First-principles data

optB88-vdW run on Ag₂CoSnS₄ (I4̄) finished: net magnetic moment = 0.00 μB/atom
DFT-PBEsol run on NaCaPr₆Ni₁₆In₁₆ (C2/m) (remark: 4f moments left out) finished: net magnetic moment = 0.00 μB/atom
DFT-r2SCAN run on Hf₂MnCo (P4/mmm) finished: net magnetic moment = 0.07 μB/atom
r2SCAN+U run on Sr7LaFe8O24 (Pm-3m) finished: net magnetic moment = 0.82 μB/atom
BLYP run on RuPd₃Ge₂Si₂ (P4mm) finished: net magnetic moment = 0.06 μB/atom
DFT-r2SCAN run on Sc4O5 (I4/m) finished: net magnetic moment = 0.00 μB/atom
DFT-PBEsol run on Mn₂CoPd₉ (I4/mmm), 56% unlike-species pairs, I4/mmm ordering finished: net magnetic moment = 1.00 μB/atom
AM05 run on UCo₅Si₃ (P4/mmm), +1.5% isotropic strain within the (001) plane finished: net magnetic moment = 0.62 μB/atom
r2SCAN+U+rVV10 run on NiTc₂O₈ (C2/m) finished: net magnetic moment = 0.00 μB/atom
HLE16 run on Tl₂FeSe₂ (Ibam), fixed K₂FeSe₂ cell finished: net magnetic moment = 0.80 μB/atom
AM05 run on V2MnIr3 (P4/mmm) finished: net magnetic moment = 0.46 μB/atom
r2SCAN+rVV10 run on AsTe5 (P-3m1) finished: net magnetic moment = 0.00 μB/atom
r2SCAN+U run on CaMn(SO4)2 (C2/m) finished: net magnetic moment = 0.00 μB/atom
DFT-r2SCAN run on KCu₆O₈ (Pmmm) (remark: the magnetic order is undecided) finished: net magnetic moment = 0.00 μB/atom
r2SCAN+U run on PbMn₂SnO₆ (R3) finished: net magnetic moment = 0.80 μB/atom
DFT-r2SCAN run on MgMo₆S₈ (P1) (remark: the magnetic order is undecided) finished: net magnetic moment = 0.00 μB/atom
DFT-r2SCAN run on Fe₅N (C2/m) finished: net magnetic moment = 2.20 μB/atom
DFT-HSE06 run on delafossite CuInO2 (R-3m) finished: net magnetic moment = 0.00 μB/atom
r2SCAN+rVV10 run on BiScTe3 (R3m) finished: net magnetic moment = 0.00 μB/atom
LDA+SOC run on Mn2CoInN (P4/mmm), -2% biaxial strain in the (001) plane finished: net magnetic moment = 0.53 μB/atom
DFT-r2SCAN run on NiTi₄S₈ (C2/m) finished: net magnetic moment = 0.00 μB/atom
DFT-r2SCAN run on Ti3In (Pm-3n) (remark: the magnetic order is undecided) finished: net magnetic moment = 0.00 μB/atom
DFT-HSE06 run on TbTiTaO₆ (Pmn2₁) (remark: 4f moments left out) finished: net magnetic moment = 0.00 μB/atom
DFT-r2SCAN run on PrYCo₄ (F4̄3m) (remark: 4f moments left out; the magnetic order is undecided) finished: net magnetic moment = 0.66 μB/atom
DFT-r2SCAN run on LaPaC₂ (R3̄m) finished: net magnetic moment = 0.00 μB/atom
DFT-r2SCAN run on Sc₂NbCo₅B₂ (P4/mbm) finished: net magnetic moment = 0.21 μB/atom
r2SCAN+rVV10 run on Ba₃Cu₃Ge₂₀ (Pm3̄n) finished: net magnetic moment = 0.00 μB/atom
DFT-r2SCAN run on langasite-type STGS finished: net magnetic moment = 0.00 μB/atom
DFT-r2SCAN run on BaTaO₃ (Pn3̄) (remark: the magnetic order is undecided) finished: net magnetic moment = 0.07 μB/atom
DFT-HSE06 run on Zr7O10(NO)F9 (P3c1) finished: net magnetic moment = 0.00 μB/atom
DFT-r2SCAN run on MnRh2 (Pnma) finished: net magnetic moment = 0.00 μB/atom
DFT-r2SCAN run on Pd12Cu3Zn (P4/mmm) finished: net magnetic moment = 0.00 μB/atom